Crystal; Symmetry; Method; Result; experiment
ScAlO3; R-3; HSE06; "computed lowest direct bandgap 6.49 eV; crystal density 3.99 g/cm^3; energy relative to competing phases 71 meV/atom"; ScAlO3 (perovskite, Pnma): density = 4.28 g/cm³
ScNa3As2Se6; C2/m, No. 12; HSE06; "computed lowest direct bandgap 2.34 eV; computed band gap including spin-orbit coupling 2.02 eV"; -